Simulation summary

Calculations on C₁₃H₁₀CuN₂O₄ (space group P2₁) with r2SCAN+rVV10 yield a N 2p PDOS per atom integrated over occupied states of 3.7, an occupied N 2p band centre relative to the VBM of -4.57 eV, a H 1s PDOS per atom integrated over occupied states of 0.7, an occupied H 1s band centre relative to the VBM of -6.08 eV, a Cu 3d PDOS per atom integrated over occupied states of 9.2 and an occupied Cu 3d band centre relative to the VBM of -1.98 eV.
With r²SCAN, we obtain for Ni₂GaSe₂S (space group Cc) a Ni 3d PDOS per atom integrated over occupied states of 8.6, a DOS-weighted average of E − EF over occupied Ni 3d states of -2.56 eV, a Ga 4s PDOS per atom integrated over occupied states of 1.1, a DOS-weighted average of E − EF over occupied Ga 4s states of -8.43 eV, a Ga 4p PDOS per atom integrated over occupied states of 1.7 and a Se 4p PDOS per atom integrated over occupied states of 4.6.